formula  theory  relative energy of the rutile phase in the random-phase approximation [meV atom⁻¹]  abs(E_RPA − E_RPA(rutile-type)) [meV atom⁻¹]
fluorite-type PbF2  the RPA on a second structure type (on r2SCAN's orbitals)  100  100